{"formula": "Hg2S", "sg": "P3121, trigonal", "xc": "HSE06+D3", "total magnetic moment per formula unit [μB]": 0.00}
{"formula": "HgVO3", "sg": "P-1", "xc": "r2SCAN+rVV10", "total spin moment [μB/formula unit]": 0.00}